Calculated properties

cesium indium oxide CsInO2 (No. 33) by r²SCAN → total magnetic moment per formula unit 0.00 μB
intermetallic Fe3Pt12Al (No. 123) by r²SCAN (remark: not the ground state) → total magnetic moment per formula unit 14.62 μB